{"compound": "HfTc₂Sb", "space_group": "Fm3̄m, no. 225", "system": "element: Sb", "method": "PBEsol, harmonic", "ratio of upper to lower edge frequency of the lowest phonon band gap (PBEsol, 1 if no gap)": 1, "zero-point vibrational energy calculated with PBEsol [meV per atom]": 30.4, "phonon entropy at 298 K calculated with the PBEsol functional [J/(mol K)]": 130.8, "constant-volume heat capacity at 298 K (PBEsol, harmonic approximation) [J/(mol K)]": 94.4, "PBEsol antimony phonon band center [1/cm]": 155, "Sb RMS thermal displacement per Cartesian direction at 298 K from PBEsol [Å]": 0.059}
{"compound": "GdMnOsH6", "space_group": "F-43m", "system": "element: H", "method": "PBEsol, harmonic", "ratio of upper to lower edge frequency of the lowest phonon band gap (PBEsol, 1 if no gap)": 1.76, "zero-point vibrational energy calculated with PBEsol [meV per atom]": 130.3, "phonon entropy at 298 K calculated with the PBEsol functional [J/(mol K)]": 183.6, "PBEsol hydrogen phonon band center [1/cm]": 998, "hydrogen mean force constant ⟨F⟩ calculated with PBEsol [N/m]": 80}
{"compound": "CsLi₂TaS₄", "space_group": "I4̄2m, no. 121", "system": "element: Li", "method": "PBEsol, harmonic", "ratio of upper to lower edge frequency of the lowest phonon band gap (PBEsol, 1 if no gap)": 1.35, "zero-point vibrational energy calculated with PBEsol [meV per atom]": 35.3, "phonon entropy at 298 K calculated with the PBEsol functional [J/(mol K)]": 272.8, "constant-volume heat capacity at 298 K (PBEsol, harmonic approximation) [J/(mol K)]": 182.4, "PBEsol lithium phonon band center [1/cm]": 215, "Li RMS thermal displacement per Cartesian direction at 298 K from PBEsol [Å]": 0.204}
{"compound": "BaSrNF", "space_group": "R3m", "method": "PBEsol, harmonic", "ratio of upper to lower edge frequency of the lowest phonon band gap (PBEsol, 1 if no gap)": 1, "zero-point vibrational energy calculated with PBEsol [meV per atom]": 31.4, "phonon entropy at 298 K calculated with the PBEsol functional [J/(mol K)]": 140.0, "constant-volume heat capacity at 298 K (PBEsol, harmonic approximation) [J/(mol K)]": 93.2}
{"compound": "Ra₃BaI₈", "space_group": "Pm3̄m, no. 221", "method": "PBEsol, harmonic", "ratio of upper to lower edge frequency of the lowest phonon band gap (PBEsol, 1 if no gap)": 1, "zero-point vibrational energy calculated with PBEsol [meV per atom]": 11.5, "phonon entropy at 298 K calculated with the PBEsol functional [J/(mol K)]": 683}
{"compound": "CsZnSb", "space_group": "P6₃/mmc, no. 194", "system": "element: Cs", "method": "PBEsol, harmonic", "ratio of upper to lower edge frequency of the lowest phonon band gap (PBEsol, 1 if no gap)": 1.2, "zero-point vibrational energy calculated with PBEsol [meV per atom]": 17.4, "phonon entropy at 298 K calculated with the PBEsol functional [J/(mol K)]": 148.8, "PBEsol cesium phonon band center [1/cm]": 51, "cesium mean force constant ⟨F⟩ calculated with PBEsol [N/m]": 21, "Cs RMS thermal displacement per Cartesian direction at 0 K from PBEsol [Å]": 0.052}
{"compound": "Pt₂CuZn", "space_group": "P4/mmm, no. 123", "system": "element: Zn", "method": "PBEsol, harmonic", "ratio of upper to lower edge frequency of the lowest phonon band gap (PBEsol, 1 if no gap)": 1, "zero-point vibrational energy calculated with PBEsol [meV per atom]": 26.6, "phonon entropy at 298 K calculated with the PBEsol functional [J/(mol K)]": 148.4, "PBEsol zinc phonon band center [1/cm]": 172, "zinc mean force constant ⟨F⟩ calculated with PBEsol [N/m]": 121, "Zn RMS thermal displacement per Cartesian direction at 0 K from PBEsol [Å]": 0.0414}
{"compound": "K2TeO3", "space_group": "P31m", "method": "PBEsol, harmonic", "ratio of upper to lower edge frequency of the lowest phonon band gap (PBEsol, 1 if no gap)": 1.41, "zero-point vibrational energy calculated with PBEsol [meV per atom]": 44.1, "phonon entropy at 298 K calculated with the PBEsol functional [J/(mol K)]": 190.2}
{"compound": "NaLi₂AlH₆", "space_group": "R3̄, no. 148", "method": "PBEsol, harmonic", "ratio of upper to lower edge frequency of the lowest phonon band gap (PBEsol, 1 if no gap)": 1.19, "zero-point vibrational energy calculated with PBEsol [meV per atom]": 125.9, "phonon entropy at 298 K calculated with the PBEsol functional [J/(mol K)]": 121, "constant-volume heat capacity at 298 K (PBEsol, harmonic approximation) [J/(mol K)]": 130}
{"compound": "NaOH", "space_group": "R3m", "method": "PBEsol, harmonic", "ratio of upper to lower edge frequency of the lowest phonon band gap (PBEsol, 1 if no gap)": 1.37, "zero-point vibrational energy calculated with PBEsol [meV per atom]": 124.9, "phonon entropy at 298 K calculated with the PBEsol functional [J/(mol K)]": 64.8, "constant-volume heat capacity at 298 K (PBEsol, harmonic approximation) [J/(mol K)]": 54.3, "observed": "NaOH (Cmcm): heat capacity = 59.5 J/(mol K) (298 K); NaOH (rhombic, Cmcm): standard entropy = 64 J/(mol K) (298 K)"}
{"compound": "MgPtAl₂", "space_group": "Cmcm, no. 63", "system": "element: Pt", "method": "PBEsol, harmonic", "ratio of upper to lower edge frequency of the lowest phonon band gap (PBEsol, 1 if no gap)": 1.12, "zero-point vibrational energy calculated with PBEsol [meV per atom]": 38.3, "phonon entropy at 298 K calculated with the PBEsol functional [J/(mol K)]": 116.0, "PBEsol platinum phonon band center [1/cm]": 108, "platinum mean force constant ⟨F⟩ calculated with PBEsol [N/m]": 167, "Pt RMS thermal displacement per Cartesian direction at 0 K from PBEsol [Å]": 0.0307}
{"compound": "ErPO₄", "space_group": "Cmcm, no. 63", "method": "PBEsol, harmonic", "ratio of upper to lower edge frequency of the lowest phonon band gap (PBEsol, 1 if no gap)": 1.1, "zero-point vibrational energy calculated with PBEsol [meV per atom]": 86.6, "phonon entropy at 298 K calculated with the PBEsol functional [J/(mol K)]": 105.0}
{"compound": "Cs₂MgZnCl₆", "space_group": "Fm3̄m, no. 225", "method": "PBEsol, harmonic", "ratio of upper to lower edge frequency of the lowest phonon band gap (PBEsol, 1 if no gap)": 1, "zero-point vibrational energy calculated with PBEsol [meV per atom]": 23.7, "phonon entropy at 298 K calculated with the PBEsol functional [J/(mol K)]": 407, "constant-volume heat capacity at 298 K (PBEsol, harmonic approximation) [J/(mol K)]": 240, "PBEsol frequency of the octahedral tilting mode (imaginary modes shown as negative) [1/cm]": 70}
{"compound": "Sc₂Se₃", "space_group": "R3̄, no. 148", "method": "PBEsol, harmonic", "ratio of upper to lower edge frequency of the lowest phonon band gap (PBEsol, 1 if no gap)": 1, "zero-point vibrational energy calculated with PBEsol [meV per atom]": 30.0, "phonon entropy at 298 K calculated with the PBEsol functional [J/(mol K)]": 171.5}
{"compound": "LaNi₂Rh₂Si", "space_group": "Cmmm, no. 65", "method": "PBEsol, harmonic", "ratio of upper to lower edge frequency of the lowest phonon band gap (PBEsol, 1 if no gap)": 1.17, "zero-point vibrational energy calculated with PBEsol [meV per atom]": 32.9, "phonon entropy at 298 K calculated with the PBEsol functional [J/(mol K)]": 197.4}
{"compound": "TiSiSe", "space_group": "P4/nmm, no. 129", "method": "PBEsol, harmonic", "ratio of upper to lower edge frequency of the lowest phonon band gap (PBEsol, 1 if no gap)": 1, "zero-point vibrational energy calculated with PBEsol [meV per atom]": 45.3, "phonon entropy at 298 K calculated with the PBEsol functional [J/(mol K)]": 72.9}
{"compound": "CsCaLaTe₃", "space_group": "Cmcm, no. 63", "system": "element: Cs", "method": "PBEsol, harmonic", "ratio of upper to lower edge frequency of the lowest phonon band gap (PBEsol, 1 if no gap)": 1.32, "zero-point vibrational energy calculated with PBEsol [meV per atom]": 17.0, "phonon entropy at 298 K calculated with the PBEsol functional [J/(mol K)]": 308.4, "PBEsol cesium phonon band center [1/cm]": 39, "cesium mean force constant ⟨F⟩ calculated with PBEsol [N/m]": 14, "Cs RMS thermal displacement per Cartesian direction at 0 K from PBEsol [Å]": 0.0626}
{"compound": "UPS", "space_group": "P4/nmm, no. 129", "method": "PBEsol, harmonic", "ratio of upper to lower edge frequency of the lowest phonon band gap (PBEsol, 1 if no gap)": 1.19, "zero-point vibrational energy calculated with PBEsol [meV per atom]": 37.8, "phonon entropy at 298 K calculated with the PBEsol functional [J/(mol K)]": 90.3, "constant-volume heat capacity at 298 K (PBEsol, harmonic approximation) [J/(mol K)]": 68.1}
{"compound": "SnRuSe", "space_group": "Pmn2₁, no. 31", "system": "element: Sn", "method": "PBEsol, harmonic", "ratio of upper to lower edge frequency of the lowest phonon band gap (PBEsol, 1 if no gap)": 1, "zero-point vibrational energy calculated with PBEsol [meV per atom]": 32.9, "phonon entropy at 298 K calculated with the PBEsol functional [J/(mol K)]": 95.1, "PBEsol tin phonon band center [1/cm]": 140, "tin mean force constant ⟨F⟩ calculated with PBEsol [N/m]": 156, "Sn RMS thermal displacement per Cartesian direction at 0 K from PBEsol [Å]": 0.0344}
{"compound": "NiAs-type TiAs", "space_group": "P6₃/mmc, no. 194", "system": "at: M", "method": "PBEsol, harmonic", "ratio of upper to lower edge frequency of the lowest phonon band gap (PBEsol, 1 if no gap)": 1, "zero-point vibrational energy calculated with PBEsol [meV per atom]": 37.5, "phonon entropy at 298 K calculated with the PBEsol functional [J/(mol K)]": 56.4, "constant-volume heat capacity at 298 K (PBEsol, harmonic approximation) [J/(mol K)]": 45.8, "GGA-PBEsol frequency ω of the lowest phonon branch at q = M (imaginary values listed as negative) [1/cm]": 79}
{"compound": "La₃SbSe₂", "space_group": "P6₃/mmc, no. 194", "method": "PBEsol, harmonic", "ratio of upper to lower edge frequency of the lowest phonon band gap (PBEsol, 1 if no gap)": 1, "zero-point vibrational energy calculated with PBEsol [meV per atom]": 22.2, "phonon entropy at 298 K calculated with the PBEsol functional [J/(mol K)]": 243.6}
{"compound": "TmCuO₃", "space_group": "R3c, no. 161", "method": "PBEsol, harmonic", "ratio of upper to lower edge frequency of the lowest phonon band gap (PBEsol, 1 if no gap)": 1.14, "zero-point vibrational energy calculated with PBEsol [meV per atom]": 58.2, "phonon entropy at 298 K calculated with the PBEsol functional [J/(mol K)]": 110.5}
{"compound": "LiScHf₂N₄", "space_group": "I4̄m2, no. 119", "method": "PBEsol, harmonic", "ratio of upper to lower edge frequency of the lowest phonon band gap (PBEsol, 1 if no gap)": 1, "zero-point vibrational energy calculated with PBEsol [meV per atom]": 65.9, "phonon entropy at 298 K calculated with the PBEsol functional [J/(mol K)]": 149.6, "constant-volume heat capacity at 298 K (PBEsol, harmonic approximation) [J/(mol K)]": 153.6}
{"compound": "TaVO₅", "space_group": "Cmcm, no. 63", "method": "PBEsol, harmonic", "ratio of upper to lower edge frequency of the lowest phonon band gap (PBEsol, 1 if no gap)": 1.34, "zero-point vibrational energy calculated with PBEsol [meV per atom]": 71.1, "phonon entropy at 298 K calculated with the PBEsol functional [J/(mol K)]": 144.9}
{"compound": "NaN₃", "space_group": "I4/mcm, no. 140", "system": "element: Na", "method": "PBEsol, harmonic", "ratio of upper to lower edge frequency of the lowest phonon band gap (PBEsol, 1 if no gap)": 2.3, "zero-point vibrational energy calculated with PBEsol [meV per atom]": 92.5, "phonon entropy at 298 K calculated with the PBEsol functional [J/(mol K)]": 100.0, "PBEsol sodium phonon band center [1/cm]": 133, "sodium mean force constant ⟨F⟩ calculated with PBEsol [N/m]": 27, "observed": "NaN3 (R-3m): standard entropy = 96.86 J/(mol K) (298 K)"}
{"compound": "YTh₃", "space_group": "R3̄m, no. 166", "system": "element: Y", "method": "PBEsol, harmonic", "ratio of upper to lower edge frequency of the lowest phonon band gap (PBEsol, 1 if no gap)": 1, "zero-point vibrational energy calculated with PBEsol [meV per atom]": 15.4, "phonon entropy at 298 K calculated with the PBEsol functional [J/(mol K)]": 199.2, "constant-volume heat capacity at 298 K (PBEsol, harmonic approximation) [J/(mol K)]": 98.4, "PBEsol yttrium phonon band center [1/cm]": 106, "Y RMS thermal displacement per Cartesian direction at 298 K from PBEsol [Å]": 0.101}
{"compound": "PdH", "space_group": "P3m1, no. 156", "method": "PBEsol, harmonic", "ratio of upper to lower edge frequency of the lowest phonon band gap (PBEsol, 1 if no gap)": 1.98, "zero-point vibrational energy calculated with PBEsol [meV per atom]": 82.7, "phonon entropy at 298 K calculated with the PBEsol functional [J/(mol K)]": 45.0, "constant-volume heat capacity at 298 K (PBEsol, harmonic approximation) [J/(mol K)]": 33.8}
{"compound": "LiMoB₄", "space_group": "P6/mmm, no. 191", "method": "PBEsol, harmonic", "ratio of upper to lower edge frequency of the lowest phonon band gap (PBEsol, 1 if no gap)": 1, "zero-point vibrational energy calculated with PBEsol [meV per atom]": 93.2, "phonon entropy at 298 K calculated with the PBEsol functional [J/(mol K)]": 72.0, "constant-volume heat capacity at 298 K (PBEsol, harmonic approximation) [J/(mol K)]": 94.8}
{"compound": "LiTcB₄", "space_group": "Immm, no. 71", "method": "PBEsol, harmonic", "ratio of upper to lower edge frequency of the lowest phonon band gap (PBEsol, 1 if no gap)": 1.28, "zero-point vibrational energy calculated with PBEsol [meV per atom]": 97.4, "phonon entropy at 298 K calculated with the PBEsol functional [J/(mol K)]": 67.2, "constant-volume heat capacity at 298 K (PBEsol, harmonic approximation) [J/(mol K)]": 91.2}